crystal	space group	system	theory	unpaired electron count at charge +2	unpaired electron count at charge +1	unpaired electron count at charge 0	unpaired electron count at charge -1
KCu₂NbSe₄	Ama2	Nb(Cu) defect, site 4b at 0.25 0.39 0.25	r2SCAN+rVV10 with HSE06 band edges	0.00	1	0.00	1